First-principles data

We ran r2SCAN+U+rVV10 on belloite (Cu(OH)Cl) and found that its energy above the hull (EAH) is 0.0 meV atom⁻¹ and its density ρ is 3.83 g/cm^3. Experiment gives Cu(OH)Cl (hexagonal) a density of 3.78 g/cm³. We ran r2SCAN+rVV10 on SrYCuTe2S (space group Cmcm, #63) and found that its energy above the hull (EAH) is 25 meV atom⁻¹, its atomisation energy per atom is 4.67 eV/atom, its density ρ is 5.59 g/cm^3 and its formation energy with SOC is -1.581 eV/atom. When CsNiGaF6 (cesium nickel gallium fluoride) (space group P312, #149) is calculated with r2SCAN+U, the energy above the hull (EAH) is 39 meV atom⁻¹ and the density ρ is 4.00 g/cm^3. We ran DFT-r2SCAN on CsScV2O7 (cesium scandium vanadium oxide) (space group C2, #5) and found that its energy above the hull (EAH) is 57 meV atom⁻¹, its atomisation energy per atom is 5.92 eV/atom and its density ρ is 3.16 g/cm^3. We ran r2SCAN+rVV10 on BiTeSe (space group C2/m, #12) and found that its energy above the hull (EAH) is 52 meV atom⁻¹, its atomisation energy per atom is 2.86 eV/atom, its density ρ is 7.00 g/cm^3 and its formation energy with SOC is -0.195 eV/atom. We ran r2SCAN+rVV10 on Rb2SrCdI6 (space group R-3) and found that its energy above the hull (EAH) is 53 meV atom⁻¹, its atomisation energy per atom is 2.81 eV/atom, its density ρ is 4.28 g/cm^3 and its formation energy with SOC is -1.433 eV/atom. When Ba2CaCu2HgO6 (space group P4/mmm) is calculated with r2SCAN+U, the energy above the hull (EAH) is 2 meV atom⁻¹, the density ρ is 6.39 g/cm^3 and the formation energy with SOC is -1.952 eV/atom. We ran DFT-r2SCAN on Cs2Cu3SnF12 (cesium copper tin fluoride) (space group R-3m, #166) and found that its energy above the hull (EAH) is 0.0 meV atom⁻¹, its atomisation energy per atom is 3.92 eV/atom, its density ρ is 4.48 g/cm^3 and its formation energy with SOC is -2.424 eV/atom. We ran r2SCAN+rVV10 on Cs3AgCd2Br8 (cesium silver cadmium bromide) (space group P-3m1, #164) and found that its energy above the hull (EAH) is 53 meV atom⁻¹, its atomisation energy per atom is 2.80 eV/atom and its density ρ is 4.38 g/cm^3. When BaCd2P2 (barium cadmium phosphide) (space group P-3m1, #164) is calculated with r2SCAN+rVV10, the energy above the hull (EAH) is 0.0 meV atom⁻¹, the atomisation energy per atom is 3.15 eV/atom and the density ρ is 5.56 g/cm^3. When K3PdHS2O6Cl2 (space group Cmc2_1, #36) is calculated with DFT-r2SCAN, the energy above the hull (EAH) is 62 meV atom⁻¹, the atomisation energy per atom is 3.91 eV/atom and the density ρ is 2.74 g/cm^3. In the lab, it shows a density of 2.69 g/cm³ (orthorhombic, single crystal). When ferrous niobate (FeNb2O6) (space group Pbcn, #60) is calculated with r2SCAN+U, the energy above the hull (EAH) is 0.0 meV atom⁻¹ and the density ρ is 5.39 g/cm^3.